With PBEsol+D3, we obtain for AgMgNaS4Sn (I-4, no. 82) (remark: doubtful: it includes the strain energy of another functional's geometry) a formation enthalpy of -0.81 eV per atom. With r2SCAN with HSE06 band edges, we obtain for F on O's site in Lu3Ga5O12 (Ia-3d) (in the growth that favours it most) (remark: further charges may be stable) an E_form at the VBM (q = +1) of -2.73 eV and an E_form at the VBM (q = -1) of 7.63 eV.